Computed values

r²SCAN run on Zr₆RhBi (No. 200) finished: absorptive part of the interband relative permittivity at 3 eV = 10, absorptive part of the interband relative permittivity at 5 eV = 8.4
r²SCAN run on NaSi6 (Cmcm) finished: absorptive part of the interband relative permittivity at 0.5 eV = 28, absorptive part of the interband relative permittivity at 0.75 eV = 21, absorptive part of the interband relative permittivity at 1 eV = 11, absorptive part of the interband relative permittivity at 1.25 eV = 6.6, absorptive part of the interband relative permittivity at 1.5 eV = 4.2, absorptive part of the interband relative permittivity at 2 eV = 3.9
r²SCAN run on Mg₅HfPd₆ (No. 71) finished: absorptive part of the interband relative permittivity at 0.5 eV = 88, absorptive part of the interband relative permittivity at 0.75 eV = 60, absorptive part of the interband relative permittivity at 1 eV = 35, absorptive part of the interband relative permittivity at 1.25 eV = 25, absorptive part of the interband relative permittivity at 1.5 eV = 18, absorptive part of the interband relative permittivity at 2 eV = 12
r²SCAN run on YIr₃Si₂ (No. 191) finished: absorptive part of the interband relative permittivity at 0.5 eV = 58, absorptive part of the interband relative permittivity at 0.75 eV = 20, absorptive part of the interband relative permittivity at 1 eV = 15, absorptive part of the interband relative permittivity at 1.25 eV = 11, absorptive part of the interband relative permittivity at 1.5 eV = 9.8, absorptive part of the interband relative permittivity at 2 eV = 15
r²SCAN run on SrAg₂Zn₃ (No. 191) finished: absorptive part of the interband relative permittivity at 3 eV = 6.1, absorptive part of the interband relative permittivity at 5 eV = 5.3
r²SCAN run on Ca₃Mg₂ (No. 127) finished: absorptive part of the interband relative permittivity at 3 eV = 1.9, absorptive part of the interband relative permittivity at 5 eV = 3.2
r²SCAN run on Mg₂Hf₂Pt₃ (No. 166) finished: absorptive part of the interband relative permittivity at 0.5 eV = 63, absorptive part of the interband relative permittivity at 0.75 eV = 33, absorptive part of the interband relative permittivity at 1 eV = 27, absorptive part of the interband relative permittivity at 1.25 eV = 25, absorptive part of the interband relative permittivity at 1.5 eV = 27, absorptive part of the interband relative permittivity at 2 eV = 22
r²SCAN run on Ir₆ZnGa₅ (No. 65) finished: absorptive part of the interband relative permittivity at 3 eV = 13, absorptive part of the interband relative permittivity at 5 eV = 6.8